DFT results

formula	space group	system	theory	remark	calculated band gap [eV]
MgZn4Al	F-43m	-	r2SCAN	-	0.00
PbCeV2O8	I-4m2, No. 119	-	HSE06	-	1.70
Zn2Sb2O7	C2/c, No. 15	-	DD-RSH-CAM+SOC	-	5.30
Mg3CdCl8	R-3m, No. 166	-	HSE06	-	5.62
Cu2Zn0.25Mg0.75SiS4	Pmn21	random alloy	HSE06	-	2.92
LiCm7O12	R-3, No. 148	-	r2SCAN	without spin-orbit coupling	0.00
YCu2Zn4	I4/mmm, No. 139	-	r2SCAN	-	0.00
Ta2AuAl	I4/mmm	-	r2SCAN	-	0.00